| crystal | symmetry | system | functional | remark | result |
|---|---|---|---|---|---|
| beta-NaFeO2-type LiGaS2 | - | p-type conduction | HSE06 + SOC | - | thermoelectric power (TEP) at 300 K with doping of 1e+18 per cubic centimetre 518 uV/K; thermoelectric power (TEP) at 300 K with doping of 1e+19 per cubic centimetre 324 uV/K; thermoelectric power (TEP) at 300 K with doping of 1e+20 per cubic centimetre 159 uV/K; thermoelectric power (TEP) at 300 K with doping of 1e+21 per cubic centimetre 68 uV/K |
| antiperovskite Ba3SnO | No. 221 | p-type conduction | r2SCAN + SOC | The undoped crystal's own electrons and holes change the coefficient by 10 μV/K or more up to 10¹⁹ per cm³ at 300 K, up to 10²⁰ at 600 K and up to 10²⁰ at 900 K, and the second set's often at heavier doping and lower temperature too. Those values hang on the overlap, and on giving electrons and holes the same relaxation time. r2SCAN can close a real gap. HSE06 gives these bands a gap of 0.04 eV | thermoelectric power (TEP) at 300 K with doping of 1e+18 per cubic centimetre 6 uV/K; thermoelectric power (TEP) at 300 K with doping of 1e+19 per cubic centimetre 72 uV/K; thermoelectric power (TEP) at 300 K with doping of 1e+20 per cubic centimetre 58 uV/K; thermoelectric power (TEP) at 300 K with doping of 1e+21 per cubic centimetre 39 uV/K |
| strontium calcium arsenide SrCaAs2 | No. 189 | free carriers (electrons) | HSE06 + SOC | - | thermoelectric power (TEP) at 300 K with doping of 1e+18 per cubic centimetre -582 uV/K; thermoelectric power (TEP) at 300 K with doping of 1e+19 per cubic centimetre -385 uV/K; thermoelectric power (TEP) at 300 K with doping of 1e+20 per cubic centimetre -198 uV/K; thermoelectric power (TEP) at 300 K with doping of 1e+21 per cubic centimetre -32 uV/K |
| Ca5ZnO6 | C2/m | holes | r2SCAN + SOC | - | thermoelectric power (TEP) at 300 K with doping of 1e+18 per cubic centimetre 815 uV/K; thermoelectric power (TEP) at 300 K with doping of 1e+19 per cubic centimetre 617 uV/K; thermoelectric power (TEP) at 300 K with doping of 1e+20 per cubic centimetre 420 uV/K; thermoelectric power (TEP) at 300 K with doping of 1e+21 per cubic centimetre 229 uV/K |
| Sr3Al3NbSi2O14 | P321 | holes | r2SCAN + SOC | - | thermoelectric power (TEP) at 300 K with doping of 1e+18 per cubic centimetre 752 uV/K; thermoelectric power (TEP) at 300 K with doping of 1e+19 per cubic centimetre 553 uV/K; thermoelectric power (TEP) at 300 K with doping of 1e+20 per cubic centimetre 354 uV/K; thermoelectric power (TEP) at 300 K with doping of 1e+21 per cubic centimetre 151 uV/K |
| magnesium zinc sulfide MgZnS2 | No. 115 | free carriers (electrons) | r2SCAN + SOC | - | thermoelectric power (TEP) at 300 K with doping of 1e+18 per cubic centimetre -310 uV/K; thermoelectric power (TEP) at 300 K with doping of 1e+19 per cubic centimetre -134 uV/K; thermoelectric power (TEP) at 300 K with doping of 1e+20 per cubic centimetre -36 uV/K |
| calcium nickel carbide Ca4Ni3C5 | No. 12 | free carriers (electrons) | r2SCAN + SOC | The undoped crystal's own electrons and holes change the coefficient by 10 μV/K or more up to 10²¹ per cm³ at 300 K, up to 10²¹ at 600 K and up to 10²¹ at 900 K, and the second set's often at heavier doping and lower temperature too. Those values hang on the overlap, and on giving electrons and holes the same relaxation time. r2SCAN can close a real gap. HSE06 gives these bands no gap | thermoelectric power (TEP) at 300 K with doping of 1e+18 per cubic centimetre -4 uV/K; thermoelectric power (TEP) at 300 K with doping of 1e+19 per cubic centimetre -4 uV/K; thermoelectric power (TEP) at 300 K with doping of 1e+20 per cubic centimetre -4 uV/K; thermoelectric power (TEP) at 300 K with doping of 1e+21 per cubic centimetre -6 uV/K |
| CuAu-I GaAlAs2 | - | p-type conduction | r2SCAN + SOC | - | thermoelectric power (TEP) at 300 K with doping of 1e+18 per cubic centimetre 470 uV/K; thermoelectric power (TEP) at 300 K with doping of 1e+19 per cubic centimetre 279 uV/K; thermoelectric power (TEP) at 300 K with doping of 1e+20 per cubic centimetre 121 uV/K; thermoelectric power (TEP) at 300 K with doping of 1e+21 per cubic centimetre 45 uV/K |
| InSbO4 | P21/c | holes | HSE06 + SOC | - | thermoelectric power (TEP) at 300 K with doping of 1e+18 per cubic centimetre 574 uV/K; thermoelectric power (TEP) at 300 K with doping of 1e+19 per cubic centimetre 376 uV/K; thermoelectric power (TEP) at 300 K with doping of 1e+20 per cubic centimetre 191 uV/K; thermoelectric power (TEP) at 300 K with doping of 1e+21 per cubic centimetre 68 uV/K |
| barium tungsten oxide Ba3W2O9 | No. 167 | free carriers (electrons) | r2SCAN + SOC | The electrons are so heavy that they may hop rather than move in bands, which the calculation assumes | thermoelectric power (TEP) at 300 K with doping of 1e+18 per cubic centimetre -731 uV/K; thermoelectric power (TEP) at 300 K with doping of 1e+19 per cubic centimetre -532 uV/K; thermoelectric power (TEP) at 300 K with doping of 1e+20 per cubic centimetre -334 uV/K; thermoelectric power (TEP) at 300 K with doping of 1e+21 per cubic centimetre -132 uV/K |
| lithium nickel oxide Li2NiO3 | No. 12 | p-type conduction | r2SCAN+U + SOC | - | thermoelectric power (TEP) at 300 K with doping of 1e+18 per cubic centimetre 671 uV/K; thermoelectric power (TEP) at 300 K with doping of 1e+19 per cubic centimetre 473 uV/K; thermoelectric power (TEP) at 300 K with doping of 1e+20 per cubic centimetre 278 uV/K; thermoelectric power (TEP) at 300 K with doping of 1e+21 per cubic centimetre 109 uV/K |
| AgCuS | Pnma | electrons | r2SCAN + SOC | The undoped crystal's own electrons and holes change the coefficient by 10 μV/K or more up to 10¹⁸ per cm³ at 600 K and up to 10¹⁹ at 900 K, and the second set's often at heavier doping and lower temperature too. Those values hang on the gap, and on giving electrons and holes the same relaxation time. r2SCAN usually makes a gap too narrow | thermoelectric power (TEP) at 300 K with doping of 1e+18 per cubic centimetre -560 uV/K; thermoelectric power (TEP) at 300 K with doping of 1e+19 per cubic centimetre -364 uV/K; thermoelectric power (TEP) at 300 K with doping of 1e+20 per cubic centimetre -188 uV/K; thermoelectric power (TEP) at 300 K with doping of 1e+21 per cubic centimetre -79 uV/K |
| BaP2 | P21/c | holes | r2SCAN + SOC | The undoped crystal's own electrons and holes change the coefficient by 10 μV/K or more up to 10¹⁸ per cm³ at 600 K and up to 10¹⁹ at 900 K, and the second set's often at heavier doping and lower temperature too. Those values hang on the gap, and on giving electrons and holes the same relaxation time. r2SCAN usually makes a gap too narrow. HSE06 gives these bands a gap of 1.12 eV | thermoelectric power (TEP) at 300 K with doping of 1e+18 per cubic centimetre 542 uV/K; thermoelectric power (TEP) at 300 K with doping of 1e+19 per cubic centimetre 350 uV/K; thermoelectric power (TEP) at 300 K with doping of 1e+20 per cubic centimetre 189 uV/K; thermoelectric power (TEP) at 300 K with doping of 1e+21 per cubic centimetre 83 uV/K |
| indium chloride InCl3 | No. 12 | free carriers (electrons) | r2SCAN + SOC | - | thermoelectric power (TEP) at 300 K with doping of 1e+18 per cubic centimetre -416 uV/K; thermoelectric power (TEP) at 300 K with doping of 1e+19 per cubic centimetre -225 uV/K; thermoelectric power (TEP) at 300 K with doping of 1e+20 per cubic centimetre -77 uV/K; thermoelectric power (TEP) at 300 K with doping of 1e+21 per cubic centimetre -50 uV/K |
| magnesium cadmium zinc selenide Mg2CdZnSe4 | No. 121 | p-type conduction | HSE06 + SOC | - | thermoelectric power (TEP) at 300 K with doping of 1e+18 per cubic centimetre 545 uV/K; thermoelectric power (TEP) at 300 K with doping of 1e+19 per cubic centimetre 349 uV/K; thermoelectric power (TEP) at 300 K with doping of 1e+20 per cubic centimetre 167 uV/K; thermoelectric power (TEP) at 300 K with doping of 1e+21 per cubic centimetre 56 uV/K |
| potassium platinum selenide KPt2Se3 | No. 166 | p-type conduction | HSE06 + SOC | - | thermoelectric power (TEP) at 300 K with doping of 1e+18 per cubic centimetre 584 uV/K; thermoelectric power (TEP) at 300 K with doping of 1e+19 per cubic centimetre 387 uV/K; thermoelectric power (TEP) at 300 K with doping of 1e+20 per cubic centimetre 200 uV/K; thermoelectric power (TEP) at 300 K with doping of 1e+21 per cubic centimetre 66 uV/K |
| DyAsS | No. 62 | free carriers (electrons) | r2SCAN + SOC | The undoped crystal's own electrons and holes change the coefficient by 10 μV/K or more up to 10¹⁹ per cm³ at 300 K, up to 10²⁰ at 600 K and up to 10²⁰ at 900 K, and the second set's often at heavier doping and lower temperature too. Those values hang on the gap, and on giving electrons and holes the same relaxation time. r2SCAN usually makes a gap too narrow. In the DFT code and without spin-orbit coupling, HSE06 gives these bands a gap of 0.03 eV | thermoelectric power (TEP) at 300 K with doping of 1e+18 per cubic centimetre -127 uV/K; thermoelectric power (TEP) at 300 K with doping of 1e+19 per cubic centimetre -239 uV/K; thermoelectric power (TEP) at 300 K with doping of 1e+20 per cubic centimetre -110 uV/K; thermoelectric power (TEP) at 300 K with doping of 1e+21 per cubic centimetre -20 uV/K |
| Sr2LaTaN4 | Pmn21 | electrons | r2SCAN + SOC | - | thermoelectric power (TEP) at 300 K with doping of 1e+18 per cubic centimetre -523 uV/K; thermoelectric power (TEP) at 300 K with doping of 1e+19 per cubic centimetre -328 uV/K; thermoelectric power (TEP) at 300 K with doping of 1e+20 per cubic centimetre -152 uV/K; thermoelectric power (TEP) at 300 K with doping of 1e+21 per cubic centimetre -41 uV/K |
| tungsten cobalt boride WCoB | No. 62 | p-type conduction | r2SCAN + SOC | The undoped crystal's own electrons and holes change the coefficient by 10 μV/K or more up to 10²¹ per cm³ at 300 K, up to 10²¹ at 600 K and up to 10²¹ at 900 K, and the second set's often at heavier doping and lower temperature too. Those values, of which some even have their sign reversed, hang on the overlap, and on giving electrons and holes the same relaxation time. r2SCAN can close a real gap. HSE06 gives these bands no gap | thermoelectric power (TEP) at 300 K with doping of 1e+18 per cubic centimetre -5 uV/K; thermoelectric power (TEP) at 300 K with doping of 1e+19 per cubic centimetre -5 uV/K; thermoelectric power (TEP) at 300 K with doping of 1e+20 per cubic centimetre -5 uV/K; thermoelectric power (TEP) at 300 K with doping of 1e+21 per cubic centimetre -2 uV/K |
| NH4Al(CO3)(OH)2 | No. 62 | free carriers (electrons) | HSE06 + SOC | - | thermoelectric power (TEP) at 300 K with doping of 1e+18 per cubic centimetre -435 uV/K; thermoelectric power (TEP) at 300 K with doping of 1e+19 per cubic centimetre -242 uV/K; thermoelectric power (TEP) at 300 K with doping of 1e+20 per cubic centimetre -88 uV/K |
| Y-Cu-Pb compound YCuPb | No. 186 | p-type conduction | HSE06 + SOC | - | thermoelectric power (TEP) at 300 K with doping of 1e+18 per cubic centimetre -15 uV/K; thermoelectric power (TEP) at 300 K with doping of 1e+19 per cubic centimetre -15 uV/K; thermoelectric power (TEP) at 300 K with doping of 1e+20 per cubic centimetre -15 uV/K; thermoelectric power (TEP) at 300 K with doping of 1e+21 per cubic centimetre 8 uV/K |
| TbCl2F | No. 15 | free carriers (electrons) | hybrid DFT (HSE06) | - | thermoelectric power (TEP) at 300 K with doping of 1e+18 per cubic centimetre -627 uV/K; thermoelectric power (TEP) at 300 K with doping of 1e+19 per cubic centimetre -431 uV/K; thermoelectric power (TEP) at 300 K with doping of 1e+20 per cubic centimetre -247 uV/K; thermoelectric power (TEP) at 300 K with doping of 1e+21 per cubic centimetre -100 uV/K |
| fresnoite-type Ba2TiGe2O8 | No. 100 | free carriers (electrons) | r2SCAN + SOC | - | thermoelectric power (TEP) at 300 K with doping of 1e+18 per cubic centimetre -694 uV/K; thermoelectric power (TEP) at 300 K with doping of 1e+19 per cubic centimetre -495 uV/K; thermoelectric power (TEP) at 300 K with doping of 1e+20 per cubic centimetre -298 uV/K; thermoelectric power (TEP) at 300 K with doping of 1e+21 per cubic centimetre -110 uV/K |
| ScAlCO | No. 186 | free carriers (electrons) | HSE06 + SOC | - | thermoelectric power (TEP) at 300 K with doping of 1e+18 per cubic centimetre -576 uV/K; thermoelectric power (TEP) at 300 K with doping of 1e+19 per cubic centimetre -378 uV/K; thermoelectric power (TEP) at 300 K with doping of 1e+20 per cubic centimetre -192 uV/K; thermoelectric power (TEP) at 300 K with doping of 1e+21 per cubic centimetre -70 uV/K |